Computed values

At the r2SCAN+U level, Y2CoTiO6 (P21/c) shows a unit cell volume of 227.8 Å³ and a number of formula units Z of 2.
According to r2SCAN meta-GGA, KNaZnIn2O5 (P3m1) has a unit cell volume (10 atoms) of 131.1 Å³.
At the PET-OMat-S (machine-learned potential) level, PbNbO3 (Pm-3m) shows a unit cell volume of 69.40 Å³, a number of formula units Z of 1 and a volume per atom of 13.88 Å³.
According to PET-MAD-S 1.6 (machine-learned potential), diantimony tritelluride (Immm) has a unit cell volume of 638.6 Å³ and a number of formula units Z of 4.
At the r2SCAN meta-GGA level, CuCdAlS3 (C2221) shows a unit cell volume (Z = 4) of 491.8 Å³.
According to MACE-MPA-0+D3(BJ) (machine-learned potential), hexagonal La2O2S (P-3m1) has a unit cell volume of 97.09 Å³ and a number of formula units Z of 1.
According to DFT (PBEsol), MgCdGe2P3As (P1) has a unit cell volume of 181.2 Å³, a number of atoms in the cell of 8 and a volume per atom of 22.65 Å³.
According to r2SCAN meta-GGA, NaAuS2 (P21/c) has a unit cell volume (Z = 4) of 341.1 Å³.
At the Stillinger-Weber (force field) level, Cd3ZnSSe3 (R3m) shows a unit cell volume (hexagonal axes, 24 atoms) of 615.8 Å³.
At the PBE+U level, CsNiMo2O8 (P-3) shows a unit cell volume of 230.4 Å³ and a number of formula units Z of 1.
According to DFT (PBEsol), SnHg3S3Te (Pmm2) has a unit cell volume of 183.1 Å³ and a number of atoms in the cell of 8.
At the r2SCAN meta-GGA level, Sr2IrPdN2 (Pmmm) shows a unit cell volume of 111.9 Å³ and a number of atoms in the cell of 6.
At the r2SCAN meta-GGA level, BaAl4Se7 (Pc) shows a unit cell volume (Z = 2) of 641.8 Å³.
According to r2SCAN+rVV10, MgCd3Ge2Te3Se3 (R3m) has a unit cell volume (hexagonal axes) of 1027 Å³ and a number of formula units Z of 3.
According to r2SCAN meta-GGA, Sc2GeTe (R-3m) has a unit cell volume (hexagonal axes) of 280.8 Å³ and a number of formula units Z of 3.
At the r2SCAN+rVV10 level, CsSnBr2Cl (Pnma) shows a unit cell volume of 729.6 Å³ and a number of atoms in the cell of 20.
At the PET-OMat-S (machine-learned potential) level, W2VSi6 (C2/m) shows a unit cell volume (Z = 2) of 241.8 Å³.
According to DFT (PBE), NaCl-type sodium hydride has a unit cell volume of 112.7 Å³ and a number of formula units Z of 4.
At the MACE-MPA-0 (machine-learned potential) level, LiPrO2 (P21/c) shows a unit cell volume (Z = 4) of 205.7 Å³.
According to DFT (PBEsol), Ta2GaC (R3m) has a unit cell volume (hexagonal axes, 12 atoms) of 167.4 Å³.
At the DFT-LDA level, Ge7S2SeTe4 (R3m) shows a unit cell volume (hexagonal axes) of 972.2 Å³ and a number of formula units Z of 3.
According to r2SCAN meta-GGA, CaSiO3 (P21/c) has a unit cell volume of 490.8 Å³ and a number of atoms in the cell of 40.
According to PET-MAD-S 1.6+D3(BJ) (machine-learned potential), NbP (I41md) has a unit cell volume of 125.6 Å³ and a number of formula units Z of 4.
At the rVV10 level, Ge2SSe3 (P-3m1) shows a unit cell volume of 275.1 Å³, a number of formula units Z of 2 and a volume per atom of 22.93 Å³.
According to r2SCAN meta-GGA, SrLuCuS3 (Cmcm) has a unit cell volume (Z = 4) of 505.2 Å³.
At the r2SCAN meta-GGA level, YInTiO5 (Cmc21) shows a unit cell volume (Z = 8) of 786.6 Å³.
At the r2SCAN meta-GGA level, Ti12Tl5C8 (P-6m2) shows a unit cell volume (Z = 1) of 351.2 Å³.
According to DFT (PBEsol), LaAcCu2Te4 (C2/m) has a unit cell volume (16 atoms) of 477.8 Å³.
At the r2SCAN meta-GGA level, Ta6AgAu3 (Amm2) shows a unit cell volume (Z = 2) of 350.7 Å³.
According to r2SCAN+rVV10, RuBrCl3 (C2/m) has a unit cell volume (Z = 4) of 482.8 Å³.
According to r2SCAN meta-GGA, Ca2Mo3O8 (Cm) has a unit cell volume (Z = 2) of 322.1 Å³ and a volume per atom of 12.39 Å³.
According to r2SCAN meta-GGA, ScZn3GaSe6 (R3m) has a unit cell volume (hexagonal axes) of 781.4 Å³, a number of formula units Z of 3 and a volume per atom of 23.68 Å³.